formula, space group, functional, result
Pd4ZnO8, R-3m, PBEsol, unit cell volume (hexagonal axes) 482.9 Å³; number of atoms in the cell 39
BiTeF, R-3m, PET-MAD-S 1.6 (machine-learned potential), "unit cell volume (hexagonal axes, 18 atoms) 476.7 Å³"
Zr2CTe, P63/mmc, HSE06, unit cell volume 143.1 Å³; number of formula units Z 2
Ca2Rh, Fm-3m, optB88-vdW, unit cell volume 321.5 Å³; number of formula units Z 4
CaMg4Ir, Cmcm, r2SCAN, unit cell volume 554.9 Å³; number of formula units Z 4
La4Al2O, I4/mmm, MACE-MPA-0 (machine-learned potential), unit cell volume 392.8 Å³; number of formula units Z 2
MgCd2ZnGe4N8, Pc, HSE06+D3, unit cell volume 383.7 Å³; number of formula units Z 2; volume per atom 11.99 Å³
SrMgGa, P4/nmm, r2SCAN, unit cell volume 166.4 Å³; number of formula units Z 2
MgP2H8, P-3m1, rev-vdW-DF2, unit cell volume 110.9 Å³; number of formula units Z 1
Cs2SiSe4, C2/m, r2SCAN, unit cell volume 1023 Å³; number of atoms in the cell 28
Hf3SiO8, C2/m, PBE, unit cell volume 274.4 Å³; number of formula units Z 2
NbVS5, Pmn21, PBE+U, unit cell volume 407.9 Å³; number of formula units Z 2
Li2PdIn, F-43m, WC, unit cell volume (16 atoms) 257.1 Å³
AlI3O9, P63, r2SCAN, unit cell volume (26 atoms) 369.7 Å³
Li2AuAs, Cmcm, HSEsol, unit cell volume 275.0 Å³; number of atoms in the cell 16
BaCuF4, Cmc21, r2SCAN+rVV10, unit cell volume (24 atoms) 337.2 Å³